First-principles data

the study of a defect (r2SCAN, along one configuration coordinate) predicts that the point defect Ti_Si in monoclinic Cu2SiS3 has a defect luminescence FWHM at room temperature of 0.22 eV and a defect Huang-Rhys factor S of 3.8.